First-principles data

## O5 Ta1 V1 (P2_1/c, #14), hydrogen in an interstitial position
r²SCAN+rVV10, against HSE06's band edges results
interstitial hydrogen's donor level below the conduction-band bottom: 0.45 eV
defect's deepest level, from the nearer band edge: 0.45 eV